r2SCAN predicts that the (110) surface of Sc2Ge2O7 [Fd-3m] (against: GaAs) has a surface ionization potential (semilocal DFT) of 7.20 eV and a surface electron affinity (semilocal DFT) of 2.94 eV.